Simulation summary

r2SCAN predicts that YGe₂ in Cmcm has a magnetic moment per formula unit of 0.00 μB.
TM predicts that WCo5 in Cmmm (remark: another spin order may be lower) has a total magnetization of 5.01 μB per formula unit.